DFT results

the MoSe2 bilayer was studied in r2SCAN+rVV10, where its out-of-plane interlayer force constant per unit area equals 70.4 GPa/nm, its in-plane interlayer spring constant per unit area (k∥) equals 23.6 GPa/nm and its interlayer gap between outermost atomic planes equals 3.245 angstrom.
Within r2SCAN+rVV10, the NiSe2 bilayer is found to have an out-of-plane interlayer force constant per unit area of 113 GPa/nm, an in-plane interlayer spring constant per unit area (k∥) of 26.9 GPa/nm and an interlayer gap between outermost atomic planes of 2.55 angstrom.